First-principles data

PET-OMat-S (machine-learned potential) predicts that Ge3SSeTe in Cm, no. 8 has a volume of the conventional unit cell of 296.1 Å³ and a number of atoms in the cell of 12. vdW-DF-cx gives RbK4AuSb2 in R-3m a cell volume V (hexagonal axes) of 885.3 Å³ and a number of formula units Z of 3. r²SCAN+U gives Fe8O9 in P-1, no. 2 a unit cell volume of 358.4 Å³ and a number of formula units Z of 2. SevenNet-l3i5+D3(BJ) (machine-learned potential) gives InAl5SbAs5 in Pmm2, no. 25 a unit cell volume of 296.9 Å³ and a number of formula units Z of 1.